Computed values

crystal	symmetry	method	result
Sc₂NbAlB₈	P6/mmm	r2SCAN	volume of the unit cell (Z = 1) 112.2 Å³; volume per atom 9.350 Å³
MgSnS₂	Pmmm	PBEsol	volume of the conventional unit cell (12 atoms) 249.9 Å³
B₂NP	P-6m2	r2SCAN+rVV10	unit cell volume 52.69 Å³; number of atoms in the cell 4
La₃CuO₂S₃	Pnma	rev-vdW-DF2	conventional cell volume (36 atoms) 686.2 Å³